Computed values

PBEsol predicts that rock-salt ScS (uniaxially strained by +1.6% along [001]) has a basal-plane ρλ of 8.343 10⁻¹⁶ Ω m², a ρ0λ along c of 8.655 10⁻¹⁶ Ω m², a strain energy per atom of 3.195 meV atom⁻¹ and a uniaxial stress (+ tensile, − compressive) of 3.705 GPa.
r2SCAN gives Pd (-3% biaxial (001) strain at constant perpendicular cell length) a basal-plane ρλ of 4.064 10⁻¹⁶ Ω m², a ρ0λ along c of 4.051 10⁻¹⁶ Ω m², a strain energy per atom of 35.95 meV atom⁻¹ and a mean biaxial stress (tension positive) of -14.07 GPa.
PBEsol gives fcc Ti (under biaxial strain of +0.8% in the (111) plane) a basal-plane ρλ of 5.240 10⁻¹⁶ Ω m², a ρ0λ along c of 5.534 10⁻¹⁶ Ω m², a strain energy per atom of 1.295 meV atom⁻¹ and a mean biaxial stress (tension positive) of 1.618 GPa.
PBEsol gives trigonal NbHf2C2N (No. 156) a basal-plane ρλ of 12.34 10⁻¹⁶ Ω m², a ρ0λ along c of 18.36 10⁻¹⁶ Ω m², a VRH Poisson's ratio of 0.217, an isotropic aggregate VP of 6.763 km s⁻¹, a transverse wave speed cT in a polycrystalline solid of 4.064 km s⁻¹ and a Debye characteristic temperature from elastic data of 591.2 K.
r2SCAN predicts that tetragonal Ti3W (No. 123) has a basal-plane ρλ of 4.763 10⁻¹⁶ Ω m² and a ρ0λ along c of 10.76 10⁻¹⁶ Ω m².
PBEsol predicts that tetragonal LiTi2 (No. 139) has a basal-plane ρλ of 14.60 10⁻¹⁶ Ω m² and a ρ0λ along c of 13.82 10⁻¹⁶ Ω m².
PBEsol gives hexagonal In2SnNi3 (No. 187) a basal-plane ρλ of 21.04 10⁻¹⁶ Ω m², a ρ0λ along c of 7.184 10⁻¹⁶ Ω m², a VRH Poisson's ratio of 0.296, an isotropic aggregate VP of 4.841 km s⁻¹, a transverse wave speed cT in a polycrystalline solid of 2.607 km s⁻¹ and a Debye characteristic temperature from elastic data of 338.6 K.
PBEsol predicts that L12 InPt3 (No. 221) (under biaxial strain of -1% in the (001) plane) has a basal-plane ρλ of 9.155 10⁻¹⁶ Ω m², a ρ0λ along c of 9.849 10⁻¹⁶ Ω m², a strain energy per atom of 2.794 meV atom⁻¹ and a mean biaxial stress (tension positive) of -2.838 GPa.